Calculated properties

Compound; Symmetry; Theory; Energy above hull [meV/atom]; Cohesive energy [eV/atom]; Density [g/cm³]; Formation energy with spin-orbit coupling [eV/atom]
SrTl2GeI6; No. 146; r2SCAN+rVV10; 71; 2.85; 5.18; -0.859